Computed values

a bcc W(110)/BaAl2Te4(100) junction was studied in r2SCAN+rVV10, where its closest atomic contact across the interface equals 2.63 Å and its interface dipole equals -0.266 eV.

P-3m1 Ta2C(0001) on P-3m1 BaMg2Sb2(0001) was studied in r2SCAN+rVV10, where its closest atomic contact across the interface equals 2.87 Å and its interface dipole equals 1.90 eV.

a BiFeO3(11-20)/InGaP2(112) [zincblende (110)] junction was studied in r2SCAN+rVV10, where its closest atomic contact across the interface equals 1.86 Å.

Within r2SCAN+rVV10, a PtSn2(111)/Ca3Ti2O7(100) junction is found to have a closest atomic contact across the interface of 2.21 Å and an interface dipole of 2.44 eV.

P63/mmc TiSe(10-10) on Fm-3m BaF2(110) was studied in r2SCAN+rVV10, where its closest atomic contact across the interface equals 3.22 Å and its interface dipole equals 0.18 eV.

a XeF2(101)/Ge(100) junction was studied in r2SCAN+rVV10, where its closest atomic contact across the interface equals 1.78 Å and its interface dipole equals 0.364 eV.

Within r2SCAN+rVV10, an Ir(111)/cubic CdS(111)A junction is found to have a closest atomic contact across the interface of 2.24 Å and an interface dipole of -0.04 eV.

a ThP(100)/BiOBr(001) junction was studied in r2SCAN+rVV10, where its closest atomic contact across the interface equals 3.08 Å.